Formula, Symmetry, System, Method, Lattice thermal conductivity (a) [W/(m K)], Lattice thermal conductivity (b) [W/(m K)], Lattice thermal conductivity (c) [W/(m K)]
Ba2ZrF8, Pnma, at 300 K, r2SCAN meta-GGA, 0.88, 1.4, 1.3